Ba2SrF8 (C2/m)
functional: r2SCAN meta-GGA
rms vibrational amplitude of barium along a single axis at T = 298 K: 0.097 Å
rms vibrational amplitude of strontium along a single axis at T = 298 K: 0.103 Å
rms vibrational amplitude of fluorine along a single axis at T = 298 K: 0.130 Å

Sr-Rh-Pd-Ga compound Sr₂RhPdGa₄ (Amm2, No. 38)
functional: r2SCAN meta-GGA
computed energy band gap: 0.00 eV

W2MoSe6 (P-6m2), at 1 GPa
functional: HSE06+D3
electron band mass: 0.50 m0

Cr₂HfS₄ (chromium hafnium sulfide) (C2/m, No. 12)
functional: r2SCAN meta-GGA
rms vibrational amplitude of chromium along a single axis at T = 298 K: 0.083 Å
rms vibrational amplitude of hafnium along a single axis at T = 298 K: 0.075 Å
rms vibrational amplitude of sulfur along a single axis at T = 298 K: 0.085 Å

Cs3LiCr2Br9 (P-3m1)
functional: r2SCAN+U+rVV10
electron band mass: 0.53 m0

Sc-Ru-Ga compound ScRu₂Ga (P4/mmm, No. 123)
functional: r2SCAN meta-GGA
D(EF): 0.86 per eV per atom

rhombohedral MgPSe₃(0001)/trigonal SrMg₂N₂(0001) heterojunction
functional: r2SCAN+rVV10 with HSE06 band edges
valence band step from SrMg₂N₂ to MgPSe₃: -2.19 eV
conduction band step from SrMg₂N₂ to MgPSe₃: -2.14 eV

(100) Cu₂HgSnTe₂S₂ surface (C2, No. 5), top layer a half-occupied layer of Cu, then Te
functional: r2SCAN+rVV10
outward relaxation of surface Cu atoms relative to the slab center: -1.21 Å

Cs2TcCl4F2 (C2/m)
functional: r2SCAN+rVV10 shifted to the HSE06 gap
static index of refraction (electronic only): 1.78
ε∞: 3.17
refractive index at 589 nm: 1.82
double refraction at long wavelengths: 0.157
Δn(589 nm): 0.186
Abbe number (νd): 25

(010) InRhO₃ perovskite surface, top layer InO, then O and, on the other side, top layer O, then Rh
functional: r2SCAN meta-GGA
mean specific surface energy: 1.75 J/m^2
average of the principal surface stresses (mean of both faces, tension positive): 0.6 N/m

YbHfIr2 (P4/mmm)
functional: r2SCAN meta-GGA
asymmetry parameter of the electric field gradient at Hf: 0.00

Sr2Mg5Al5 (Pmmm)
functional: r2SCAN meta-GGA
volume-normalized absorption cross section of a small nanosphere in water (400–700 nm): 12 μm²/μm³
volume-normalized absorption cross section of a small nanosphere in water (700–1350 nm): 4.5 μm²/μm³

Y2MnScS6 (P21/c)
functional: r2SCAN meta-GGA
average QTAIM charge of Y: 2.05 e
average QTAIM charge of Mn: 1.36 e
average QTAIM charge of Sc: 1.85 e
average QTAIM charge of S: -1.22 e

C14H17NO (P-1)
functional: r2SCAN+rVV10
enthalpy of formation: -0.09 eV atom⁻¹

Np(PO₄)Cl (C2/m, No. 12)
functional: HSE06 hybrid DFT
computed energy band gap: 3.40 eV

Ca-Y-Co-Al compound CaYCo₂Al (Imm2, No. 44)
functional: vdW-DF-cx
mean atomic volume: 18.2 Å3/atom

Mn-Au-Zn compound MnAu₅Zn₄ (P4/mmm, No. 123)
functional: r2SCAN+SOC
magnetocrystalline anisotropy constant: -0.74 MJ/m³
MAE: -0.73 meV per magnetic atom
spin contribution to the magnetization: 0.32 T

Cu-Ag compound Cu₇Ag (Pmmm, No. 47)
functional: r2SCAN meta-GGA
volume-normalized absorption cross section of a small nanosphere in water (400–700 nm): 29 μm²/μm³
volume-normalized absorption cross section of a small nanosphere in water (700–1350 nm): 1.1 μm²/μm³

V₂Se₃ (vanadium selenide) (P1̄, No. 2)
functional: r2SCAN meta-GGA
incompressibility: 66 GPa

ZrCrAu8 (P4/m), on the lattice of ZrTiAu8
functional: PBEsol+DMFT
highest long-lived on-site d-electron moment in the paramagnetic (PM) phase: 4.328 μB
largest instantaneous d-shell magnetic moment: 4.415 μB

CaPtP (Pmc21)
functional: r2SCAN meta-GGA
ρλ product along the least favorable axis: 660 ×10⁻¹⁶ Ω m²

ordered Mg₀.₅Zn₀.₅Te (I4̄2d, No. 122), holes in the valence band
functional: HSE06+SOC
thermoelectric power at 900 K and a carrier density of 1e+18 cm⁻³: 650 uV/K
thermoelectric power at 900 K and a carrier density of 1e+19 cm⁻³: 452 uV/K
thermoelectric power at 900 K and a carrier density of 1e+20 cm⁻³: 259 uV/K
thermoelectric power at 900 K and a carrier density of 1e+21 cm⁻³: 103 uV/K

Nb₂VSi₂ (niobium vanadium silicide) (P4/mbm, No. 127)
functional: r2SCAN meta-GGA
ρλ product along the least favorable axis: 23.1 ×10⁻¹⁶ Ω m²
degree of spin polarization of the current: 30 %

Sr₂ZrTiO₆ (strontium zirconium titanium oxide) (I4/m, No. 87)
functional: HSE06 hybrid DFT
computed smallest valence-to-conduction band separation at the same k-point: 4.24 eV
computed energy gap including spin-orbit interaction: 4.19 eV